Calculated properties

Q: What does r²SCAN give for As1 Ni1 Sb1 (Pmn2₁, no. 31)?
A: The interband ε2 (0.5 eV) is 37, the interband ε2 (0.75 eV) is 25, the interband ε2 (1 eV) is 24, the interband ε2 (1.25 eV) is 24, the interband ε2 (1.5 eV) is 29 and the interband ε2 (2 eV) is 34.

Q: What does PBEsol give for Ga1 N4 Sc2 Y1 (C2/m, no. 12) (constrained to the Sc₂InGaN₄ lattice) (remark: doubtful)?
A: The mean electronic relative permittivity is 10.26 and the long-wavelength refractive index (mean over directions) is 3.203.

Task: estimate the SevenNet-0 (machine-learned potential) result for Al5 Cr1 (P6̄2m, no. 189).
Answer: shear modulus (Hill average) 27.78 GPa, Young's modulus (Hill average) 75.58 GPa, elastic constant C11 137.2 GPa, elastic constant C12 74.95 GPa, elastic constant C13 70.09 GPa and elastic constant C33 113.0 GPa

Q: What does r²SCAN give for Zr8Bi (I4/mmm)?
A: The mean Bader charge (Zr) is 0.19 e and the mean Bader charge (Bi) is -1.45 e.

Q: What does r²SCAN give for a substitutional Ga impurity at the Zr site complexed with a substitutional La impurity at the Zr site in m-zirconia (remark: the host may rearrange around Ga_Zr–La_Zr(0))?
A: The metastable transition level above valence band (0/-1) is 0.85 eV.

Q: What does r²SCAN give for Pd2CuZn3 (P4/mmm)?
A: The plasma energy is 7.2 eV, the root mean square Fermi speed is 1.04 ×10⁶ m/s, the coupling weighted logarithmic mean phonon energy is 12 meV, the coupling weighted root mean square phonon energy is 15 meV, the lambda times mean square phonon energy is 60 meV² and the phonon energy below which half of lambda lies is 13 meV.

Q: What does PBEsol give for zinc silicon nitride (ZnSiN₂) (R3m, no. 160) (sheared by +2.25% between the [11̄00] and [0001] axes)?
A: The energy relative to the unstrained cell is 1.258 meV/atom and the shear stress is 1.706 GPa.

Task: estimate the HSE06 result for C1 K3 O8 V1 (Cm, no. 8).
Answer: electronic permittivity 2.48, refractive index 1.57, birefringence 0.023, reflectance below the gap 0.050 and electronic polarisability 15.2 Å³ per formula unit